First-principles data

## PtBi2 co-doped with Zn (2 of 8 Pt sites) and Pb (5 of 16 Bi sites)
r²SCAN results
remark: it fails the test of stability
relative volume of formation: -6.15 %
heat of formation (ΔH_form): -0.153 eV/atom
E(compound) − E(competing phases): 0.090 eV/atom